Computed values

| crystal | space group | method | calculated energy gap including spin-orbit interaction [eV] |
|---|---|---|---|
| monoclinic Y₄SnTe₂Se | P2/m, No. 10 | HSE06 | 0.00 |
| hexagonal LaCuPb | P6₃/mmc, No. 194 | HSE06 | 0.00 |
| monoclinic AlSbSe₄ | C2/m, No. 12 | HSE06 | 0.00 |
| orthorhombic InTa₂S₄ | Imm2, No. 44 | r²SCAN | 0.00 |
| CrNiIr2 | P4/mmm | r²SCAN | 0.00 |
| Hf6C5N | C2/m | r²SCAN | 0.00 |
| tetragonal Ba₈ZrTi₇O₂₄ | I4mm, No. 107 | HSE06 | 3.34 |
| SrIr2In3 | Cmcm | r²SCAN | 0.00 |